{"compound": "β-gallium oxide", "space_group": "C2/m", "system": "V_O–C_O complex", "method": "HSE06", "remark": "shallow levels aren't counted", "most negative thermodynamically stable charge state [e]": -2}